Computed values

Within HSE06 + SOC, GeS in P21/m is found to have a undoped Seebeck coefficient (best conducting, 300 K) of -71 μV/K, a undoped Seebeck coefficient (best conducting, 600 K) of -40 μV/K, a undoped Seebeck coefficient (best conducting, 900 K) of -25 μV/K, a undoped Seebeck coefficient (second, 300 K) of -27 μV/K, a undoped Seebeck coefficient (second, 600 K) of -29 μV/K and a undoped Seebeck coefficient (second, 900 K) of -41 μV/K.
Within HSE06 + SOC, InP$_5$ in #26 is found to have a undoped Seebeck coefficient (600 K) of -79 μV/K and a undoped Seebeck coefficient (900 K) of -13 μV/K.
Within HSE06 + SOC, indium(II) telluride in #160 is found to have a undoped Seebeck coefficient (a, 600 K) of -500 μV/K, a undoped Seebeck coefficient (a, 900 K) of -374 μV/K, a undoped Seebeck coefficient (c, 600 K) of 292 μV/K and a undoped Seebeck coefficient (c, 900 K) of 200 μV/K.
Within r2SCAN + SOC, β-copper(I) gallium oxide (remark: The undoped crystal's own electrons and holes change the coefficient by 10 μV/K or more up to 10²⁰ per cm³ at 600 K and up to 10²¹ at 900 K, and the second set's often at heavier doping and lower temperature too. Those values, of which some even have their sign reversed, hang on the gap, and on giving electrons and holes the same relaxation time. r2SCAN usually makes a gap too narrow. HSE06 gives these bands a gap of 1.53 eV; The holes are so heavy that they may hop rather than move in bands, which the calculation assumes) is found to have a undoped Seebeck coefficient (300 K) of -813 μV/K, a undoped Seebeck coefficient (600 K) of -417 μV/K and a undoped Seebeck coefficient (900 K) of -292 μV/K.
Within HSE06 + SOC, Au$_2$P$_2$Se$_6$Tl$_2$ in #12 is found to have a undoped Seebeck coefficient (best conducting, 900 K) of -488 μV/K, a undoped Seebeck coefficient (second, 900 K) of -482 μV/K and a undoped Seebeck coefficient (third, 900 K) of -518 μV/K.
GePtSe$_4$ in #12 was studied in r2SCAN + SOC (remark: The undoped crystal's own electrons and holes change the coefficient by 10 μV/K or more up to 10¹⁸ per cm³ at 600 K and up to 10¹⁹ at 900 K, and the second set's often at heavier doping and lower temperature too. Those values hang on the gap, and on giving electrons and holes the same relaxation time. r2SCAN usually makes a gap too narrow. HSE06 gives these bands a gap of 0.94 eV), where its undoped Seebeck coefficient (best conducting, 600 K) equals 393 μV/K, its undoped Seebeck coefficient (best conducting, 900 K) equals 265 μV/K, its undoped Seebeck coefficient (second, 600 K) equals -129 μV/K, its undoped Seebeck coefficient (second, 900 K) equals -119 μV/K, its undoped Seebeck coefficient (third, 600 K) equals -295 μV/K and its undoped Seebeck coefficient (third, 900 K) equals -48 μV/K.
Within HSE06 + SOC, BaP$_2$ in #14 is found to have a undoped Seebeck coefficient (600 K) of -390 μV/K and a undoped Seebeck coefficient (900 K) of -270 μV/K.
As$_4$CdGeIn$_2$ in #121 was studied in r2SCAN + SOC (remark: The undoped crystal's own electrons and holes change the coefficient by 10 μV/K or more up to 10¹⁸ per cm³ at 300 K, up to 10¹⁹ at 600 K and up to 10¹⁹ at 900 K, and the second set's often at heavier doping and lower temperature too. Those values, of which some even have their sign reversed, hang on the gap, and on giving electrons and holes the same relaxation time. r2SCAN usually makes a gap too narrow. HSE06 gives these bands a gap of 0.44 eV), where its undoped Seebeck coefficient (300 K) equals -145 μV/K, its undoped Seebeck coefficient (600 K) equals -98 μV/K and its undoped Seebeck coefficient (900 K) equals -80 μV/K.
Within r2SCAN + SOC, Cu$_2$GaInS$_4$ in #121 (remark: The undoped crystal's own electrons and holes change the coefficient by 10 μV/K or more up to 10¹⁸ per cm³ at 600 K and up to 10¹⁹ at 900 K, and the second set's often at heavier doping and lower temperature too. Those values, of which some even have their sign reversed, hang on the gap, and on giving electrons and holes the same relaxation time. r2SCAN usually makes a gap too narrow. HSE06 gives these bands a gap of 1.42 eV) is found to have a undoped Seebeck coefficient (300 K) of -701 μV/K, a undoped Seebeck coefficient (600 K) of -332 μV/K and a undoped Seebeck coefficient (900 K) of -215 μV/K.
AgAl$_5$Se$_8$ in #111 was studied in r2SCAN + SOC, where its undoped Seebeck coefficient (900 K) equals -399 μV/K.
AgAl$_2$CuTe$_4$ in #82 was studied in r2SCAN + SOC, where its undoped Seebeck coefficient (a, 900 K) equals -466 μV/K and its undoped Seebeck coefficient (c, 900 K) equals -360 μV/K.
1T-titanium disulphide in #164 was studied in HSE06 + SOC, where its undoped Seebeck coefficient (a, 300 K) equals 437 μV/K, its undoped Seebeck coefficient (a, 600 K) equals 194 μV/K, its undoped Seebeck coefficient (a, 900 K) equals 106 μV/K, its undoped Seebeck coefficient (c, 300 K) equals -551 μV/K, its undoped Seebeck coefficient (c, 600 K) equals 16 μV/K and its undoped Seebeck coefficient (c, 900 K) equals 204 μV/K.
CaSe$_6$Sn$_5$ in #12 was studied in r2SCAN + SOC (remark: The undoped crystal's own electrons and holes change the coefficient by 10 μV/K or more up to 10¹⁹ per cm³ at 600 K and up to 10¹⁹ at 900 K, and the second set's often at heavier doping and lower temperature too. Those values hang on the gap, and on giving electrons and holes the same relaxation time. r2SCAN usually makes a gap too narrow. HSE06 gives these bands a gap of 0.35 eV), where its undoped Seebeck coefficient (third, 300 K) equals -109 μV/K, its undoped Seebeck coefficient (third, 600 K) equals -48 μV/K and its undoped Seebeck coefficient (third, 900 K) equals -35 μV/K.
Ba2Zn3As2O2 in I4/mmm was studied in r2SCAN + SOC (remark: The undoped crystal's own electrons and holes change the coefficient by 10 μV/K or more up to 10¹⁸ per cm³ at 600 K and up to 10¹⁹ at 900 K, and the second set's often at heavier doping and lower temperature too. Those values, of which some even have their sign reversed, hang on the gap, and on giving electrons and holes the same relaxation time. r2SCAN usually makes a gap too narrow. HSE06 gives these bands a gap of 0.96 eV), where its undoped Seebeck coefficient (300 K) equals -338 μV/K, its undoped Seebeck coefficient (600 K) equals -247 μV/K and its undoped Seebeck coefficient (900 K) equals -183 μV/K.
AsSb$_3$Te$_6$ in #11 was studied in r2SCAN + SOC (remark: The undoped crystal's own electrons and holes change the coefficient by 10 μV/K or more up to 10¹⁹ per cm³ at 300 K, up to 10²⁰ at 600 K and up to 10²⁰ at 900 K, and the second set's often at heavier doping and lower temperature too. Those values, of which some even have their sign reversed, hang on the gap, and on giving electrons and holes the same relaxation time. r2SCAN usually makes a gap too narrow. HSE06 gives these bands a gap of 0.28 eV), where its undoped Seebeck coefficient (best conducting, 300 K) equals -194 μV/K, its undoped Seebeck coefficient (best conducting, 600 K) equals -122 μV/K, its undoped Seebeck coefficient (best conducting, 900 K) equals -91 μV/K, its undoped Seebeck coefficient (second, 300 K) equals -169 μV/K, its undoped Seebeck coefficient (second, 600 K) equals -122 μV/K and its undoped Seebeck coefficient (second, 900 K) equals -105 μV/K.
AsTeY in #62 was studied in HSE06 + SOC, where its undoped Seebeck coefficient (b, 300 K) equals -20 μV/K, its undoped Seebeck coefficient (b, 600 K) equals -49 μV/K and its undoped Seebeck coefficient (b, 900 K) equals -72 μV/K.
Within HSE06 + SOC, Ba$_2$BiMgSb in #36 is found to have a undoped Seebeck coefficient (a, 600 K) of -254 μV/K, a undoped Seebeck coefficient (a, 900 K) of -218 μV/K, a undoped Seebeck coefficient (b, 600 K) of 324 μV/K, a undoped Seebeck coefficient (b, 900 K) of 262 μV/K, a undoped Seebeck coefficient (c, 600 K) of -178 μV/K and a undoped Seebeck coefficient (c, 900 K) of -122 μV/K.
Within r2SCAN + SOC, CdNa$_2$Sb$_2$Yb in #26 (remark: The undoped crystal's own electrons and holes change the coefficient by 10 μV/K or more up to 10²¹ per cm³ at 300 K, up to 10²¹ at 600 K and up to 10²¹ at 900 K, and the second set's often at heavier doping and lower temperature too. Those values, of which some even have their sign reversed, hang on the overlap, and on giving electrons and holes the same relaxation time. r2SCAN can close a real gap. HSE06 gives these bands a gap of 0.68 eV; The holes are so heavy that they may hop rather than move in bands, which the calculation assumes) is found to have a undoped Seebeck coefficient (a, 300 K) of -131 μV/K, a undoped Seebeck coefficient (a, 600 K) of -119 μV/K, a undoped Seebeck coefficient (a, 900 K) of -115 μV/K, a undoped Seebeck coefficient (b, 300 K) of -112 μV/K, a undoped Seebeck coefficient (b, 600 K) of -115 μV/K and a undoped Seebeck coefficient (b, 900 K) of -118 μV/K.
Within r2SCAN + SOC, LiNSr in #131 (remark: The undoped crystal's own electrons and holes change the coefficient by 10 μV/K or more up to 10¹⁸ per cm³ at 600 K and up to 10¹⁹ at 900 K, and the second set's often at heavier doping and lower temperature too. Those values, of which some even have their sign reversed, hang on the gap, and on giving electrons and holes the same relaxation time. r2SCAN usually makes a gap too narrow. HSE06 gives these bands a gap of 1.14 eV) is found to have a undoped Seebeck coefficient (600 K) of -398 μV/K and a undoped Seebeck coefficient (900 K) of -286 μV/K.
lead monosulfide in #62 was studied in HSE06 + SOC, where its undoped Seebeck coefficient (a, 600 K) equals -774 μV/K, its undoped Seebeck coefficient (a, 900 K) equals -677 μV/K, its undoped Seebeck coefficient (b, 600 K) equals 135 μV/K, its undoped Seebeck coefficient (b, 900 K) equals 99 μV/K, its undoped Seebeck coefficient (c, 600 K) equals 165 μV/K and its undoped Seebeck coefficient (c, 900 K) equals 145 μV/K.
Within r2SCAN + SOC, AsPdY in #62 (remark: The undoped crystal's own electrons and holes change the coefficient by 10 μV/K or more up to 10¹⁹ per cm³ at 300 K, up to 10²⁰ at 600 K and up to 10²⁰ at 900 K, and the second set's often at heavier doping and lower temperature too. Those values, of which some even have their sign reversed, hang on the gap, and on giving electrons and holes the same relaxation time. r2SCAN can close a real gap. HSE06 gives these bands a gap of 0.02 eV) is found to have a undoped Seebeck coefficient (c, 300 K) of -51 μV/K, a undoped Seebeck coefficient (c, 600 K) of -61 μV/K and a undoped Seebeck coefficient (c, 900 K) of -65 μV/K.
Within HSE06 + SOC, AlC$_3$Y$_3$ in #51 is found to have a undoped Seebeck coefficient (b, 300 K) of -6 μV/K, a undoped Seebeck coefficient (b, 600 K) of -7 μV/K and a undoped Seebeck coefficient (b, 900 K) of -5 μV/K.
Within HSE06 + SOC, InLaOSe$_2$ in #129 is found to have a undoped Seebeck coefficient (a, 900 K) of -114 μV/K.
Within HSE06 + SOC, BaCu4S3 in Cmcm is found to have a undoped Seebeck coefficient (600 K) of -98 μV/K and a undoped Seebeck coefficient (900 K) of -75 μV/K.